Computed values

According to r²SCAN+rVV10, ordered BiI2.5Cl0.5 in Cm has a Fröhlich αe of 2.10, a Fröhlich polaron binding energy for electrons of 32.6 meV, a ⟨ħω_LO⟩ of 15 meV and a static dielectric constant ε0 in the Fröhlich polaron model of 44.1.
At the PBE level, Be4IBrF6 in Cm shows a Fröhlich αe of 1.90, a Fröhlich polaron binding energy for electrons of 153.0 meV, a hole Fröhlich coupling constant α of 5.54, an electronic dielectric constant used for the polaron calculation of 2.22, a static dielectric constant ε0 in the Fröhlich polaron model of 4.1 and a ⟨ħω_LO⟩ of 79 meV.
According to r²SCAN+rVV10, CsYTe2 in R3m has a Fröhlich αe of 1.67, a Fröhlich polaron binding energy for electrons of 34.0 meV, a ⟨ħω_LO⟩ of 20 meV and a static dielectric constant ε0 in the Fröhlich polaron model of 11.2.
According to r2SCAN, CsBrF6 in R-3 has a Fröhlich αe of 13, a hole Fröhlich coupling constant α of 15.56, a ⟨ħω_LO⟩ of 32 meV, an electronic dielectric constant used for the polaron calculation of 2.37 and a static dielectric constant ε0 in the Fröhlich polaron model of 6.4.
At the r²SCAN+rVV10 level, calcium magnesium phosphide (Ca2MgP2) in Cmc21 shows a Fröhlich αe of 0.91, a Fröhlich polaron binding energy for electrons of 36.7 meV, a hole Fröhlich coupling constant α of 1.23, a Fröhlich polaron binding energy for holes of 50.3 meV, a ⟨ħω_LO⟩ of 40 meV and a static dielectric constant ε0 in the Fröhlich polaron model of 14.4.